1. Ag<sub>4</sub>SeF<sub>2</sub> [P2/m, #10]: SevenNet-l3i5 (machine-learned potential) unit cell volume (7 atoms) 140.7 Å³
2. Na2Au6In5 [Pm-3]: r²SCAN unit cell volume 815.9 Å³, number of formula units Z 3
3. CaSbO<sub>3</sub> [R3, #146]: r²SCAN unit cell volume (hexagonal axes, 30 atoms) 417.9 Å³, volume per atom 13.93 Å³
4. GaCl<sub>2</sub>F [Immm, #71]: r2SCAN+rVV10 unit cell volume (Z = 2) 151.6 Å³
5. Ca6GeO8 [Fm-3m]: vdW-DF3-opt2 unit cell volume 831.7 Å³, number of atoms in the cell 60
6. Cd<sub>3</sub>CaO<sub>4</sub> [Cmmm, #65]: r2SCANh unit cell volume (Z = 2) 209.1 Å³
7. ZnBi<sub>2</sub>O<sub>4</sub> [P4/ncc, #130]: HSE unit cell volume 445.2 Å³, number of atoms in the cell 28, volume per atom 15.90 Å³
8. AuBa [R-3m, #166]: HSE unit cell volume (hexagonal axes) 502.6 Å³, number of atoms in the cell 12
9. Ag2ZnSnS3 [Cm]: r2SCAN+rVV10 unit cell volume 293.6 Å³, number of formula units Z 2
10. Ti<sub>2</sub>LaNaSe<sub>6</sub> [P4/mmm, #123]: GGA-PBEsol unit cell volume 239.7 Å³, number of formula units Z 1
11. Ti<sub>2</sub>PbO<sub>6</sub> [Pbcn, #60]: r2SCAN+rVV10 unit cell volume (Z = 4) 401.8 Å³
12. Cs2MoF6 [P-3m1]: LDA unit cell volume 152.8 Å³, number of atoms in the cell 9